Computed values

We ran r2SCAN meta-GGA on Au2 Pd8 S1 [P-1, triclinic] and found that its field gradient Vzz (S) is 0.53 ×10²¹ V/m², its field gradient's asymmetry (S) is 0.72, its quadrupole coupling size (S) is 0.884 MHz and its highest NQR line (S) is 0.478 MHz.